DFT results

[r²SCAN] TiCo4Ga (F-43m): site-projected magnetic moment of Ti = -0.68 μB, site-projected magnetic moment of Co = 1.79 μB
[r²SCAN shifted to the HSE06 gap] trigonal LaPtCrO6 (P-31c, No. 163): theoretical optical absorption onset relative to E_g = 0.05 eV, absorption threshold for vertical transitions at α = 10 μm⁻¹ = 1.13 eV, direct contribution to the absorption coefficient at 589 nm = 11 per μm, ideal solar cell efficiency for a 0.5 μm thick absorber with direct absorption only = 29.5 %
[r²SCAN+U] monoclinic Zn2CrF6 (P21/c, No. 14): nearest-neighbour Zn–F distance = 1.94 Å, nearest-neighbour Cr–F distance = 1.98 Å
[r²SCAN with HSE06 band edges] KNa2BO3 (Pmmn), N on O's site, site 4f at 0.54 0.25 0.66, in the growth that favours it most: formation energy ΔE_f with the Fermi level at the center of the bandgap = 1.44 eV
[r²SCAN] monoclinic Cs2AuInH6 (Cm, No. 8): V/N = 22.0 Å³/atom
[r²SCAN] tetragonal MgTaSn (P4/nmm, No. 129): reflectivity (450 nm) = 45 %, reflectivity (550 nm) = 48 %, reflectivity (633 nm) = 48 %, reflectivity (650 nm) = 47 %
[r²SCAN] orthorhombic Mg4PdSn2 (Cmmm, No. 65): absorption cross section per particle volume (C_abs/V) for a small sphere immersed in water, 400 to 700 nm = 14 μm²/μm³, absorption cross section per particle volume (C_abs/V) for a small sphere immersed in water, 700 to 1350 nm = 6.4 μm²/μm³
[r²SCAN] Na2AgAs (Cmcm), (110) surface, ending in Na over As: surface formation energy = 0.44 J m-2
[r²SCAN+rVV10] stibioclaudetite (SbAsO3): root-mean-square displacement of oxygen atoms along a at 298 K = 0.121 Å, RMS atomic displacement (O, b axis, 298 K) = 0.148 Å, r.m.s. amplitude of thermal vibration of O along the c-axis at T = 298 K = 0.116 Å
[r²SCAN+U+rVV10] CsBaMn2I8 (P-3): theoretical band gap of the insulating spin channel = 3.92 eV
[r²SCAN with HSE06 band edges] Lu2WO6 (P212121), Mn on W's site: ε(2-/3-) − E_v = 4.58 eV, E_c − ε(2-/3-) = 0.39 eV
[r²SCAN] Sb_Si at the GaP/Si(001) heterointerface, areal density 1.69 × 10¹⁴ cm⁻²: E_seg (from bulk Si) = 0.03 eV
[r²SCAN] monoclinic PdCu2 (C2/m, No. 12): shortest Cu–neighbor distance in the first coordination shell = 2.552 Å, maximum first-shell bond length around copper = 2.694 Å
[r²SCAN] Ca6Sn2NF (Fm-3m): nearest-neighbour Ca–N distance = 2.36 Å, nearest-neighbour Ca–F distance = 2.53 Å, nearest-neighbour Ca–Sn distance = 3.46 Å
[HSE] rhombohedral Pb8NiSi6O21 (R-3c, No. 167): theoretical min. direct gap = 4.43 eV
[HSE] orthorhombic La3PS6 (Cmc21, No. 36): theoretical min. direct gap = 2.72 eV, theoretical SOC-corrected band gap = 2.67 eV
[r²SCAN] tetragonal LaSbO (I4/mmm, No. 139): formation energy from the elements = -2.46 eV atom⁻¹
[r²SCAN] monoclinic PbMg4S3Se2 (C2/m, No. 12): V/N = 20.7 Å³/atom
[r²SCAN with spin–orbit coupling] trigonal Sn3SeS2 (P-3m1, No. 164) (remark: The undoped crystal's own electrons and holes change the coefficient by 10 μV/K or more up to 10¹⁹ per cm³ at 300 K, up to 10²⁰ at 600 K and up to 10²⁰ at 900 K, and the second set's often at heavier doping and lower temperature too. Those values, of which some even have their sign reversed, hang on the gap, and on giving electrons and holes the same relaxation time. r2SCAN usually makes a gap too narrow. HSE06 gives these bands a gap of 0.16 eV): intrinsic a-axis conductivity normalised by the relaxation time τ at 300 K = 0.59 ×10¹⁸ per Ω m s, intrinsic a-axis conductivity normalised by the relaxation time τ at 600 K = 5.6 ×10¹⁸ per Ω m s, intrinsic a-axis conductivity normalised by the relaxation time τ at 900 K = 14 ×10¹⁸ per Ω m s, σ_c/τ (undoped, 900 K) = 14 ×10¹⁸ per Ω m s
[r²SCAN] orthorhombic Ti3Pd2Zn3 (Immm, No. 71): net spin moment = 0.00 μB per atom
[TPSS] monoclinic Ag2B2Te2SSe (C2, No. 5) (remark: doubtful: the cell and its end members may not have kept one structure): alloy formation enthalpy from the C2 parent compounds Ag2B2S3Se and Ag2B2Te3Se = 0.135 meV per atom
[r²SCAN] tetragonal TiNbMoRh (P4mm, No. 99): shear modulus of elasticity = 65.1 GPa, Young's modulus E = 177 GPa, Poisson coefficient = 0.36, mass density = 8.94 g/cc, bulk modulus B = 210 GPa, universal anisotropy index A^U = 0.81
[r²SCAN] orthorhombic ZrZn (Pnma, No. 62): absorption cross section per particle volume (C_abs/V) for a small sphere immersed in water, 400 to 700 nm = 15 μm²/μm³, absorption cross section per particle volume (C_abs/V) for a small sphere immersed in water, 700 to 1350 nm = 5.4 μm²/μm³
[r²SCAN] VNbCSn (P-6m2): V/N = 14.6 Å³/atom